Compound  Method  Remark  Static dielectric constant ε$_⊥$ of the film perpendicular to its plane
monoclinic hafnium oxide (11$\bar{1}$)/bcc tantalum (100)  r2SCAN+rVV10  this method missed its lab check  16.8